Computed values

Within r²SCAN+rVV10, a self-trapped hole in C9H7AgN2 (P21) is found to have a trapping energy E_trap of 0.10 eV, an energy level above the valence band maximum of 0.25 eV and a lattice distortion energy of 0.15 eV.

A self-localized electron in YScO₃ (Ibca) was studied in r2SCAN, where its trapping energy E_trap equals 0.47 eV, its level position below the CBM equals 1.64 eV and its lattice distortion energy equals 1.17 eV.